Simulation summary

Formula  Space group  Method  Total magnetic moment per atom [Bohr magnetons per atom]
PtGe3  C2/m  DFT (r2SCAN)  0.00
Co4AcO8  C2/m  r2SCAN+U  0.00